Simulation summary

Fe incorporated on the Ca sublattice in Ca1 Nb1 O3 (R3c) (1 in 6) was studied in HSE06, where its largest atomic spin magnetic moment equals 3.123 μ_B. Cl incorporated on the O sublattice in molybdenum trioxide (MoO3) (P63/m) (site 6h at 0.01 0.28 0.25) was studied in r2SCAN with HSE06 band edges (remark: further charges may be stable), where its ZPL (h⁺ capture at q = 0) equals 2.80 eV, its dFC (hole capture, initial charge state 0) equals 0.66 eV, its mean energy of the phonons coupled to hole capture by a centre of charge 0 equals 75 meV, its Huang–Rhys factor (lower bound) for hole capture in the 0 charge state equals 8.8, its classical energy barrier for hole capture by multiphonon emission at charge 0 equals 1.71 eV and its luminescence band maximum for radiative capture of a hole by the defect with charge 0 equals 2.13 eV. Al4 Ge2 Ir1 Y2 (I4/mmm) was studied in r²SCAN, where its Y-site Vzz equals 0.29 ×10²¹ V/m², its yttrium electric field gradient (EFG) asymmetry parameter equals 0.00, its Al-site Vzz equals 4.49 ×10²¹ V/m², its aluminum electric field gradient (EFG) asymmetry parameter equals 0.93, its magnitude of e²qQ/h at the Al site equals 15.9 MHz and its highest pure quadrupole resonance frequency of aluminum equals 4.26 MHz. Within r²SCAN, Li4 N3 Ta1 (Ibca) (at 300 K) is found to have a lattice thermal conductivity κL of 6.5 W m⁻¹ K⁻¹, a κL (isotopically pure) of 6.6 W m⁻¹ K⁻¹, a phonon thermal conductivity κph in grains of size 100 nm of 4.2 W m⁻¹ K⁻¹, a lattice heat diffusivity of 2.3 mm²/s, an isochoric volumetric heat capacity of 2.81 MJ/(m³ K) and a heat-capacity-weighted anharmonic linewidth (% of frequency) of 1.8. Within rSCAN, Ga1 Ni4 Y1 (Cmmm) (remark: doubtful: it includes the strain energy of another functional's geometry) is found to have a formation enthalpy of -0.5 eV/atom. Ba1 Cu2 Mg2 (I4/mmm) (+1.5% uniaxial strain along [001]) was studied in PET-OMat-S (machine-learned potential) (remark: without LO-TO splitting), where its maximum zone-center phonon frequency (no LO-TO splitting) equals 231 cm^-1. Within r²SCAN, the (010) surface of Co6Ge2B (Amm2) (ending in Co over Ge) is found to have a magnetization integrated within the sphere around each topmost Co atom of 1.82 μ_B. Ni incorporated on the Ge sublattice in eulytite-type bismuth germanate was studied in HSE06, where its charge-state transition level (−2/−3) referenced to the VBM equals 4.72 eV and its charge-state transition level (−2/−3) under the CBM equals 0.24 eV.